an a-SiO2/mostly crystalline HfO2 interface with a 50/50 Ge/Zr mixed-oxide layer was studied in r2SCAN meta-GGA (remark: a learned potential made the glass), where its threshold-voltage change (ΔVTH) equals -0.046 V, its thickness added by the inserted layer equals 2.704 Å and its energy difference ΔE per cation relative to the parent oxide crystal equals 0.390 eV.
an a-SiO2/mostly crystalline HfO2 interface with a 50/50 Mg/Sm mixed-oxide layer was studied in r2SCAN meta-GGA (remark: a learned potential made the glass), where its threshold-voltage change (ΔVTH) equals -0.436 V, its thickness added by the inserted layer equals 2.145 Å and its energy difference ΔE per cation relative to the parent oxide crystal equals -0.046 eV.